DFT results

With r²SCAN, we obtain for antiperovskite Mn3PdN (111) (space group Pm-3m) (terminated by N over Mn3Pd) a work function of 5.1 eV.

With r²SCAN, we obtain for B20 iron germanide (201) a work function of 4.5 eV.

With r²SCAN, we obtain for La2Rh2In (021) (space group C2/c) a work function of 3.1 eV.

Calculations on Ba2YCu2CoO7 (103) (space group Pmmm) with r²SCAN yield a work function of 4.2 eV.

Calculations on NbWMn2 (110) (space group Fm-3m) (nonmagnetic calculation) with r²SCAN yield a work function of 4.6 eV.

Calculations on Sr3CrN3 (10-11) (space group P63/m) (terminated by Sr over Sr and N) with r²SCAN yield a work function of 2.5 eV.

With HSEsol, we obtain for Co3Ni8 (100) (space group C2/m) (11.3 Å slab) (remark: doubtful) a work function of 4.1 eV.

Calculations on Co5Ga4Bi2 (001) (space group C2/m) with r²SCAN yield a work function of 4.0 eV.

Calculations on a thin film exposing the (11-20) face of Mn2ZnC (~8 Å thick, indexed on the ordered crystal's axes, outermost Mn replaced by Fe) with HSE06 (remark: doubtful) yield a work function of 4.3 eV.

With PBEsol, we obtain for SrCuPtGe2 (100) (space group I-4m2) (6.4 Å slab) a work function of 3.8 eV.

With r²SCAN, we obtain for Sr2MgPt4Sn3 (101) (space group P-4m2) (terminated by a half layer of Sr over PtSn) a work function of 3.1 eV.

With r²SCAN, we obtain for Ho2Tm2Co3 (0001) (space group R-3m) a work function of 2.6 eV.

Calculations on LuYNiRh (110) (space group F-43m) (nonmagnetic calculation) with r²SCAN yield a work function of 3.5 eV.

Calculations on ZrNiSi (001) (space group I4/mmm) (12.9 Å slab) with r²SCAN yield a work function of 2.9 eV.

Calculations on YPt2In (010) (space group P21/m) (8.7 Å slab) with WC yield a work function of 3.9 eV.

With r²SCAN, we obtain for the (100) surface of Au5Cu2 (space group C2/c) (12.6 Å film) a work function of 4.8 eV.